- K2PdH4 (potassium palladium hydride) in I4/mmm, no. 139: r2SCAN meta-GGA per-axis rms displacement of K atoms from equilibrium at 298 K 0.165 Å, per-axis rms displacement of Pd atoms from equilibrium at 298 K 0.137 Å, per-axis rms displacement of H atoms from equilibrium at 298 K 0.208 Å
- La2ScPt4Zn3 intermetallic in P-4m2, no. 115: r2SCAN meta-GGA La 5d partial density of states at the Fermi level per eV per La atom 0.77, La 4f partial density of states at the Fermi level per eV per La atom 0.10, Sc 3d partial density of states at the Fermi level per eV per Sc atom 0.77, Pt 5d partial density of states at the Fermi level per eV per Pt atom 0.15, Zn 3d partial density of states at the Fermi level per eV per Zn atom 0.009
- ordered Hg0.8Zn0.2Se in R3m, no. 160: HSE06+D3 theoretical direct gap Eg^dir 0.16 eV, theoretical band gap including spin-orbit coupling 0.00 eV, density 7.79 g/cm³, E_hull (compound itself excluded from the hull) 20 meV/atom
- ordered Rb0.5K0.5LiSe in P4mm, no. 99, (110) plane strained biaxially by +3%, remaining dimensions unchanged: r2SCAN+D3(BJ) E_strained − E_unstrained 8.466 meV/atom, average of the two in-plane principal stresses (tension taken as positive) 1.671 GPa